Simulation summary

We ran HISS on CrMn<sub>2</sub>Mo<sub>3</sub>V<sub>6</sub> (Cmmm, orthorhombic) and found that its atomic volume is 13 Å³/atom.

We ran r2SCAN on BiSc<sub>2</sub> (I4/mmm, tetragonal) and found that its minimum Sc–Bi interatomic distance is 3.00 Å and its shortest Sc–Sc distance is 3.06 Å.

We ran r2SCAN+rVV10 on C<sub>12</sub>H<sub>8</sub>N<sub>2</sub>O<sub>6</sub>S (Pmn2<sub>1</sub>, orthorhombic) and found that its minimum C–H interatomic distance is 1.08 Å, its minimum O–N interatomic distance is 1.23 Å, its shortest C–C distance is 1.39 Å and its minimum O–S interatomic distance is 1.44 Å.

We ran PBEsol on PdIn<sub>7</sub>Au<sub>4</sub> (P-43m, cubic) and found that its lowest q = 0 optical phonon frequency ν<sub>opt</sub> (minus sign if imaginary) is 14.37 cm⁻¹.

When a Si<sub>N</sub> center in MoSrN<sub>3</sub> (P1, triclinic) (Wyckoff site 1a, x = 0.65, y = 0.38, z = 0.68) is calculated with r2SCAN with HSE06 band edges, the number of unpaired electrons per defect of charge +3 is 0.00, the number of unpaired electrons per defect of charge +2 is 1 and the number of unpaired electrons per defect of charge +1 is 0.00.

When Pt<sub>4</sub>Pd<sub>4</sub>Mn (I4/mmm, tetragonal) is calculated with r2SCAN, the mean Bader effective charge Q<sub>B</sub> of Mn is 1.09 e, the mean Bader effective charge Q<sub>B</sub> of Pd is 0.01 e and the mean Bader effective charge Q<sub>B</sub> of Pt is -0.29 e.

When Li2ZnSiTe4 (I-42m) is calculated with AMSET without the carriers' screening of phonons (r2SCAN's bands fitted to HSE06's, with spin-orbit coupling), the electron drift mobility μ computed using AMSET at a carrier density of 10¹⁹ cm⁻³ and 900 K is 26 cm² V⁻¹ s⁻¹.

We ran r2SCAN on PtRhNb<sub>14</sub> (Cmmm, orthorhombic) and found that its 450 nm reflectance is 56 %, its 550 nm reflectance is 65 %, its 633 nm reflectance is 67 % and its 650 nm reflectance is 68 %.